Computed values

* Nb2Al (space group I4/mmm): HSE06 volume of the unit cell (6 atoms) 103.8 Å³
* rhombohedral Sr2La3CuFe4O15 (space group R-3m): r2SCAN+U volume of the unit cell (hexagonal axes, Z = 3) 874.5 Å³
* NiNbP2 (space group P63/mmc): PET-OMat-S (machine-learned potential) unit cell volume (Z = 2) 113.8 Å³, volume per atom 14.23 Å³
* hexagonal Sc2InSe (space group P6_3/mmc): PET-OMAD-S (machine-learned potential) unit-cell volume 174.0 Å³, number of atoms in the cell 8, volume per atom 21.75 Å³
* NaGaSn3 (space group Pnma): HSE06+D3 conventional cell volume 534.8 Å³, number of atoms in the cell 20
* MoOs3 (space group Pmmn): PET-OMAD-S (machine-learned potential) volume of the unit cell (8 atoms) 113.5 Å³
* tetragonal MnFePdNi5 (space group P4/mmm): GGA-PBEsol cell volume V (8 atoms) 90.74 Å³
* monoclinic Pd6CuGa5 (space group P2/m): r²SCAN volume of the conventional unit cell 171.6 Å³, number of atoms in the cell 12